DFT results

Task: estimate the r²SCAN result for monoclinic CsErP2O7 (P21/c).
Answer: S_vib(50 K) 33 J/(mol K), S_vib(100 K) 84 J/(mol K), S_vib(200 K) 168 J/(mol K), S_vib(298 K) 235 J/(mol K), S_vib(600 K) 386 J/(mol K) and S_vib(1000 K) 514 J/(mol K)

Q: What does r2SCAN+U give for NaFeF3 (Cmcm)?
A: The S_vib(50 K) is 8.0 J/(mol K), the S_vib(100 K) is 33.5 J/(mol K), the S_vib(200 K) is 87.5 J/(mol K), the S_vib(298 K) is 129.5 J/(mol K), the S_vib(600 K) is 211.0 J/(mol K) and the S_vib(1000 K) is 273.0 J/(mol K).

Q: What does r2SCAN+rVV10 give for monoclinic BiSnBS4 (P21)?
A: The S_vib(50 K) is 39.2 J/(mol K), the S_vib(100 K) is 91.0 J/(mol K), the S_vib(200 K) is 171.5 J/(mol K), the S_vib(298 K) is 227.5 J/(mol K), the S_vib(600 K) is 338.8 J/(mol K) and the S_vib(1000 K) is 424.9 J/(mol K).

Q: What does r²SCAN give for orthorhombic Li2VO2(PO4) (Pna21)?
A: The S_vib(50 K) is 6 J/(mol K), the S_vib(100 K) is 30 J/(mol K), the S_vib(200 K) is 95 J/(mol K), the S_vib(298 K) is 155 J/(mol K), the S_vib(600 K) is 292 J/(mol K) and the S_vib(1000 K) is 409 J/(mol K).

Q: What does r²SCAN give for trigonal MgCO3 (P321)?
A: The S_vib(50 K) is 1.5 J/(mol K), the S_vib(100 K) is 11.5 J/(mol K), the S_vib(200 K) is 40.5 J/(mol K), the S_vib(298 K) is 66.5 J/(mol K), the S_vib(600 K) is 128.5 J/(mol K) and the S_vib(1000 K) is 184.5 J/(mol K).
Measurements on MgCO3 (R-3c) find a standard entropy of 65.7 J/(mol K) (298 K).

Q: What does r²SCAN give for triclinic CuSeO4 (P-1)?
A: The S_vib(50 K) is 13.8 J/(mol K), the S_vib(100 K) is 37.8 J/(mol K), the S_vib(200 K) is 85.2 J/(mol K), the S_vib(298 K) is 124.2 J/(mol K), the S_vib(600 K) is 210.6 J/(mol K) and the S_vib(1000 K) is 282.6 J/(mol K).

Q: What does r2SCAN+rVV10 give for SrAu2Te2 (P-3m1)?
A: The S_vib(50 K) is 61.5 J/(mol K), the S_vib(100 K) is 126.0 J/(mol K), the S_vib(200 K) is 205.5 J/(mol K), the S_vib(298 K) is 254.0 J/(mol K), the S_vib(600 K) is 340.5 J/(mol K) and the S_vib(1000 K) is 404.0 J/(mol K).

Task: estimate the r²SCAN result for monoclinic CsNH2SO3 (P21/c).
Answer: S_vib(50 K) 30.4 J/(mol K), S_vib(100 K) 69.6 J/(mol K), S_vib(200 K) 123.2 J/(mol K), S_vib(298 K) 164.8 J/(mol K), S_vib(600 K) 257.6 J/(mol K) and S_vib(1000 K) 340.0 J/(mol K)

Q: What does r²SCAN give for triclinic CuRu2(P2O7)2 (P-1)?
A: The S_vib(50 K) is 27 J/(mol K), the S_vib(100 K) is 86 J/(mol K), the S_vib(200 K) is 218 J/(mol K), the S_vib(298 K) is 336 J/(mol K), the S_vib(600 K) is 615 J/(mol K) and the S_vib(1000 K) is 857 J/(mol K).

Q: What does r²SCAN give for trigonal BaRh2O6 (P-31m)?
A: The S_vib(50 K) is 22.5 J/(mol K), the S_vib(100 K) is 60.3 J/(mol K), the S_vib(200 K) is 133.2 J/(mol K), the S_vib(298 K) is 195.3 J/(mol K), the S_vib(600 K) is 330.3 J/(mol K) and the S_vib(1000 K) is 440.1 J/(mol K).

Q: What does r²SCAN give for orthorhombic MnGaB (Cmmm)?
A: The S_vib(50 K) is 4.5 J/(mol K), the S_vib(100 K) is 18.6 J/(mol K), the S_vib(200 K) is 46.5 J/(mol K), the S_vib(298 K) is 68.4 J/(mol K), the S_vib(600 K) is 114.3 J/(mol K) and the S_vib(1000 K) is 150.6 J/(mol K).

Task: estimate the r2SCAN+U result for cotunnite-type MnF2.
Answer: S_vib(50 K) 4.8 J/(mol K), S_vib(100 K) 19.2 J/(mol K), S_vib(200 K) 50.7 J/(mol K), S_vib(298 K) 75.3 J/(mol K), S_vib(600 K) 124.2 J/(mol K) and S_vib(1000 K) 161.7 J/(mol K)
Experimentally, MnF2 (P42/mnm) has a standard entropy of 22 cal/(mol K) (298 K).

Q: What does r²SCAN give for tetragonal SmSF (P4/nmm)?
A: The S_vib(50 K) is 5.7 J/(mol K), the S_vib(100 K) is 22.8 J/(mol K), the S_vib(200 K) is 57.3 J/(mol K), the S_vib(298 K) is 83.1 J/(mol K), the S_vib(600 K) is 132.6 J/(mol K) and the S_vib(1000 K) is 170.4 J/(mol K).

Task: estimate the r²SCAN result for scheelite-type NaIO4 (I41/a).
Answer: S_vib(50 K) 14.4 J/(mol K), S_vib(100 K) 46.2 J/(mol K), S_vib(200 K) 102.6 J/(mol K), S_vib(298 K) 145.2 J/(mol K), S_vib(600 K) 235.2 J/(mol K) and S_vib(1000 K) 307.8 J/(mol K)
When NaIO4 (I41/a) is measured, the standard entropy is 163 J/(mol K) (298 K).

Q: What does r2SCAN+rVV10 give for rhombohedral CsNdS2 (R-3m)?
A: The S_vib(50 K) is 24.0 J/(mol K), the S_vib(100 K) is 60.8 J/(mol K), the S_vib(200 K) is 116.8 J/(mol K), the S_vib(298 K) is 153.6 J/(mol K), the S_vib(600 K) is 221.6 J/(mol K) and the S_vib(1000 K) is 272.0 J/(mol K).

Task: estimate the r2SCAN+U result for rhombohedral SrBiFeTiO6 (R3).
Answer: S_vib(50 K) 18 J/(mol K), S_vib(100 K) 61 J/(mol K), S_vib(200 K) 149 J/(mol K), S_vib(298 K) 222 J/(mol K), S_vib(600 K) 376 J/(mol K) and S_vib(1000 K) 499 J/(mol K)